Calculated properties

According to r2SCAN, Sc4SrO6 (Cmcm) has a lowest plasma frequency ω_p along any direction of 1.11 eV, a maximum directional plasma frequency ω_p,max of 3.32 eV, an a-axis plasma energy ħω_p of 3.32 eV, a plasma frequency along the b axis of 3.19 eV, an intraband plasma frequency for c-axis polarisation of 1.11 eV and an rms group velocity of electrons at the Fermi energy of 3.27 10⁵ m/s.
At the r2SCAN level, In5MgO8 (F-43m) shows a lowest plasma frequency ω_p along any direction of 2.89 eV, a maximum directional plasma frequency ω_p,max of 2.89 eV, an a-axis plasma energy ħω_p of 2.89 eV, a plasma frequency along the b axis of 2.89 eV, an intraband plasma frequency for c-axis polarisation of 2.89 eV and an rms group velocity of electrons at the Fermi energy of 7.07 10⁵ m/s.
According to r2SCAN, La8Ti3W13O51 (P3m1) has a lowest plasma frequency ω_p along any direction of 0.04 eV, a maximum directional plasma frequency ω_p,max of 3.35 eV, an a-axis plasma energy ħω_p of 3.35 eV, a plasma frequency along the b axis of 3.35 eV, an intraband plasma frequency for c-axis polarisation of 0.04 eV and an rms group velocity of electrons at the Fermi energy of 5.21 10⁵ m/s.
At the r2SCAN+rVV10 level, Rb3AgAu3 (Cmcm) shows a lowest plasma frequency ω_p along any direction of 2.07 eV, a maximum directional plasma frequency ω_p,max of 4.79 eV, an a-axis plasma energy ħω_p of 2.85 eV, a plasma frequency along the b axis of 2.07 eV, an intraband plasma frequency for c-axis polarisation of 4.79 eV and an rms group velocity of electrons at the Fermi energy of 7.57 10⁵ m/s.